DFT results

According to DFT-r2SCAN, La2ScAg3Sn4 in P-4m2 has a ΔH_f of -0.5 eV/atom.

According to MACE-MPA-0 (machine-learned potential), the (100) surface plane of orthorhombic sodium tetrafluoroborate (10.2 Å thick layer) has a specific surface energy of 0.2 J m⁻².

At the DFT-r2SCAN level, tetragonal MoNiPdPt intermetallic in P4mm, No. 99 shows an average QTAIM charge of Mo of 0.77 e, an average QTAIM charge of Ni of -0.15 e, an average QTAIM charge of Pd of -0.12 e and an average QTAIM charge of Pt of -0.49 e.

At the r2SCAN+rVV10 shifted to the HSE06 gap level, RbUI6 in C2/m shows a computed onset energy in excess of the band gap E_g of 0.29 eV, a lowest photon energy with direct absorption coefficient α_dir ≥ 10 μm⁻¹ of 2.08 eV, an absorption coefficient at 589 nm from direct transitions of 11 per μm and a photovoltaic efficiency limit of a 0.5 μm film from direct optical transitions of 23.0 %.

At the DFT-HSE06 level, monoclinic CaNi₂O₄ (calcium nickel oxide) in C2/c, No. 15 shows a high-frequency relative permittivity of 5.72, a real part of the refractive index of 2.39, a birefringence of 0.283, a below-gap reflectance of 0.168 and an electronic contribution to the polarizability of 11.3 Å³ per formula unit.

According to DFT-r2SCAN, monoclinic MoInO₄F in C2/m, No. 12 has a Frohlich constant for electrons of 4.92, an electron polaron stabilization energy of 298 meV and a mean polar LO phonon energy of 56 meV.

At the DFT-r2SCAN level, CsCl-type AlPd shows a total EPC strength λ of 0.431 and an electronic mean free path ℓ at 300 K of 14.52 nm.

At the DFT-r2SCAN level, monoclinic Y₂Ti₄O₁₁ (yttrium titanium oxide) in C2/c, No. 15 shows an elastic tensor component C44 of 79.2 GPa, an elastic tensor component C55 of 76.2 GPa, an elastic tensor component C66 of 60.2 GPa, an elastic tensor component C15 of 25.1 GPa, an elastic tensor component C25 of -3.9 GPa and an elastic tensor component C35 of 3.9 GPa.

At the DFT-r2SCAN level, cubic Mg₄B₆O₁₂S in I4̄3m, No. 217 (T/K = 300) shows a 3rd-order/2nd-order force ratio in percent for thermal displacements with classical statistics of 12, a percent of heat-carrying phonon scattering due to four-phonon processes of 4 and a percentage contribution of tunneling to thermal conductivity of 3.

According to DFT-r2SCAN, LaNpN3 in Pnma has an absolute value of the spin moment μ_S at the Np site (SOC included) of 1.05 μ_B.

According to DFT-r2SCAN, orthorhombic Ca₆CuIn₅ intermetallic in Cmmm, No. 65 has a Ca–Cu nearest-neighbor distance of 3.18 angstrom and a Ca–In nearest-neighbor distance of 3.22 angstrom.

At the r2SCAN+D4 level, tetragonal Ba₂Cs₂AsSb in P4mm, No. 99 shows a V/N of 49 Å3/atom.

According to DFT-r2SCAN, W in dilute solid solution in ThSi2-type yttrium disilicide in I4₁/amd, No. 141 (remark: it replaces Si; with a chemical potential of 0.0 eV for the replaced atom) has a solution energy E_sol (elemental solute reference) of 1.22 eV.

According to PBE0, Cu2ZnSiO4 in C2/m has a lowest ω_opt(Γ) (< 0 if imaginary) of 113.2 1/cm.

At the r2SCAN+rVV10 level, monoclinic NaScSn₂Cl₈ (sodium scandium tin chloride) in P2/m, No. 10 shows a V_zz at the Na nucleus of 0.71 ×10²¹ V/m², a quadrupole asymmetry parameter for sodium of 0.67, a Na NQCC (absolute value) of 1.78 MHz, a highest zero-field quadrupole resonance frequency of the Na nuclei of 0.953 MHz, a V_zz at the Sc nucleus of -1.29 ×10²¹ V/m² and a quadrupole asymmetry parameter for scandium of 0.44.

According to DFT-r2SCAN, BaBiSbO6 in P-31c has a one-dimensional r.m.s. amplitude of vibration of barium atoms at 298 K of 0.100 angstrom, a one-dimensional r.m.s. amplitude of vibration of bismuth atoms at 298 K of 0.078 angstrom, a one-dimensional r.m.s. amplitude of vibration of antimony atoms at 298 K of 0.077 angstrom and a one-dimensional r.m.s. amplitude of vibration of oxygen atoms at 298 K of 0.102 angstrom.

At the SevenNet-0 (machine-learned potential) level, a neutral S vacancy in LaSF in P63/mmc (24-atom cell, from the pure elements) shows a ΔE_f of 3.5 eV.

At the DFT-r2SCAN level, monoclinic Nb₂NiRh₂ intermetallic in C2/m, No. 12 shows a V/N of 15 Å3/atom.

According to DFT-r2SCAN, Hf4SnPN2 in P-6m2 has an optical reflectivity R at 450 nm of 57 %, an optical reflectivity R at 550 nm of 56 %, an optical reflectivity R at 633 nm of 54 % and an optical reflectivity R at 650 nm of 55 %.

According to DFT-r2SCAN, monoclinic HgAg₂GeSeS₃ in Cm, No. 8 has a largest phonon frequency in the Brillouin zone of 384 1/cm, a highest LO phonon frequency at Γ of 384 1/cm, a first moment of the normalized phonon density of states of 159 1/cm, a Debye temperature θ_D from the average phonon frequency of 305 K, a largest gap in the vibrational density of states (VDOS) of 68 1/cm and a zero-point vibrational energy of 29.5 meV/atom.

According to DFT-r2SCAN, L12 Ag₃Mg has an average atomic basin volume of magnesium from Bader analysis of 6.2 Å3 and an average atomic basin volume of silver from Bader analysis of 21.2 Å3.

Experimentally, Gd3Ga5O12 (Ia-3d) has a refractive index of 1.975 (garnet, at 589 nm). According to PBEsol, on the structure from r2SCAN, of the electrons alone, at long wavelengths, Gd3Ga5O12 in Ia-3d has a n (PBEsol) of 2.093 and a birefringence at the GGA-PBEsol level of 0.000.

According to DFT-r2SCAN, tetragonal Pd₂PtAu₉ intermetallic in P4/mmm, No. 123 has a Drude plasma energy ħΩ_p of 6.74 eV, an rms electron group velocity at E_F of 9.47 ×10⁵ m/s, a product of electrical resistivity ρ and carrier mean free path λ of 10.8 ×10⁻¹⁶ Ω m², a lowest free-carrier plasma energy of 6.63 eV, a maximum plasma frequency of 6.96 eV and a ρλ along the most favorable axis of 9.96 ×10⁻¹⁶ Ω m².

According to r2SCAN+rVV10, P6₃/mmc Na₃P(101̄0) grown on P3̄m1 MgAl₂C₂(0001) has a work of separation of 0.51 J m⁻², a minimum interfacial distance of 2.55 angstrom and an interfacial dipole shift of -1.17 eV.

At the r2SCAN+SOC level, CuAs3O8 in C2/m shows a spin-splitting energy ΔE (VB) of 0.00 meV, a valence-band spin-splitting coefficient α of 0.00 eV Å, a conduction band spin-splitting energy of 0.00 meV and a spin-splitting coefficient α_CB of 0.00 eV Å.

According to PET-OMat-S (machine-learned potential), tetragonal Rh₃Sb (rhodium antimonide) in I4/mmm, No. 139 has a V/N of 15 Å3/atom.

At the DFT-r2SCAN level, orthorhombic La₃Ag₉Au₂ intermetallic in Immm, No. 71 shows a N(E_F) with SOC of 0.50 per eV per atom.

At the DFT-r2SCAN level, tetragonal FeRh₃Pt₂ intermetallic in P4/mmm, No. 123 shows a V/N of 14 Å3/atom.

According to DFT-r2SCAN, monoclinic RhZnAl₃ intermetallic in P2₁/c, No. 14 has a Re ε_r at 633 nm wavelength of 19 and an imaginary part of the dielectric function at 633 nm of 26.

At the DFT-r2SCAN level, Na2CeCu2Se4 in C2/m shows an effective electron mass in the b direction of 9.6 mₑ.

According to r2SCAN with HSE06 band edges, antisite Co on the Ta sublattice (CoTa) in cubic Sr₂CoTaO₆ (strontium cobalt tantalum oxide) in Fm3̄m, No. 225 (remark: further charges may be stable) has a number of unpaired electrons (q = 0) of 0.00, a number of unpaired electrons (q = -1) of 5, a number of unpaired electrons (q = -2) of 4 and a number of unpaired electrons (q = -3) of 3.

According to Boltzmann equation in PBEsol, La₃Sc₂Ga₃O₁₂ garnet (temperature: 300) has a mean relative phonon linewidth at 300 K (BTE, PBEsol) of 1.65 %.